First-principles data

* cubic BiNa₃: r2SCAN+rVV10 vibrational free energy (50 K) 19 meV/atom, vibrational free energy (100 K) 12 meV/atom, vibrational free energy (200 K) -18 meV/atom, vibrational free energy (298 K) -58 meV/atom, vibrational free energy (600 K) -228 meV/atom, vibrational free energy (1000 K) -512 meV/atom
* BaBi2O4 in C2/m: r2SCAN+rVV10 vibrational free energy (50 K) 46 meV/atom, vibrational free energy (100 K) 42 meV/atom, vibrational free energy (200 K) 24 meV/atom, vibrational free energy (298 K) -2 meV/atom, vibrational free energy (600 K) -124 meV/atom, vibrational free energy (1000 K) -342 meV/atom
* F₃MoNa₃O₃ in R3: r2SCAN vibrational free energy (50 K) 57 meV/atom, vibrational free energy (100 K) 55 meV/atom, vibrational free energy (200 K) 44 meV/atom, vibrational free energy (298 K) 24 meV/atom, vibrational free energy (600 K) -76 meV/atom, vibrational free energy (1000 K) -264 meV/atom
* MnO₆SnY₂ in R3: r2SCAN+U vibrational free energy (50 K) 60 meV/atom, vibrational free energy (100 K) 58 meV/atom, vibrational free energy (200 K) 49 meV/atom, vibrational free energy (298 K) 32 meV/atom, vibrational free energy (600 K) -59 meV/atom, vibrational free energy (1000 K) -235 meV/atom
* Br₂Cl₄PtTl₂ in I4/mmm: r2SCAN+rVV10 vibrational free energy (50 K) 22 meV/atom, vibrational free energy (100 K) 13 meV/atom, vibrational free energy (200 K) -17 meV/atom, vibrational free energy (298 K) -59 meV/atom, vibrational free energy (600 K) -230 meV/atom, vibrational free energy (1000 K) -516 meV/atom
* MoZn₇ in Fm3̄m: r2SCAN vibrational free energy (50 K) 26 meV/atom, vibrational free energy (100 K) 21 meV/atom, vibrational free energy (200 K) -1 meV/atom, vibrational free energy (298 K) -34 meV/atom, vibrational free energy (600 K) -179 meV/atom, vibrational free energy (1000 K) -431 meV/atom
* C8H10MnN12 in P-1: r2SCAN+rVV10 vibrational free energy (50 K) 191 meV/atom, vibrational free energy (100 K) 190 meV/atom, vibrational free energy (200 K) 184 meV/atom, vibrational free energy (298 K) 173 meV/atom, vibrational free energy (600 K) 120 meV/atom, vibrational free energy (1000 K) 11 meV/atom
* Ca₂MnN₃ in P1̄: r2SCAN vibrational free energy (50 K) 66 meV/atom, vibrational free energy (100 K) 65 meV/atom, vibrational free energy (200 K) 56 meV/atom, vibrational free energy (298 K) 39 meV/atom, vibrational free energy (600 K) -48 meV/atom, vibrational free energy (1000 K) -218 meV/atom
* BeK₂O₂ in P2₁/c: r2SCAN vibrational free energy (50 K) 64 meV/atom, vibrational free energy (100 K) 61 meV/atom, vibrational free energy (200 K) 47 meV/atom, vibrational free energy (298 K) 24 meV/atom, vibrational free energy (600 K) -81 meV/atom, vibrational free energy (1000 K) -274 meV/atom
* Ba₂EuNbO₆ in C2/c: r2SCAN vibrational free energy (50 K) 48 meV/atom, vibrational free energy (100 K) 45 meV/atom, vibrational free energy (200 K) 30 meV/atom, vibrational free energy (298 K) 6 meV/atom, vibrational free energy (600 K) -107 meV/atom, vibrational free energy (1000 K) -314 meV/atom
* Ba₂CuFO₂ in R3̄m: r2SCAN vibrational free energy (50 K) 38 meV/atom, vibrational free energy (100 K) 33 meV/atom, vibrational free energy (200 K) 12 meV/atom, vibrational free energy (298 K) -19 meV/atom, vibrational free energy (600 K) -154 meV/atom, vibrational free energy (1000 K) -391 meV/atom
* hexagonal WC in P-6m2: r2SCAN vibrational free energy (50 K) 79 meV/atom, vibrational free energy (100 K) 78 meV/atom, vibrational free energy (200 K) 71 meV/atom, vibrational free energy (298 K) 58 meV/atom, vibrational free energy (600 K) -15 meV/atom, vibrational free energy (1000 K) -166 meV/atom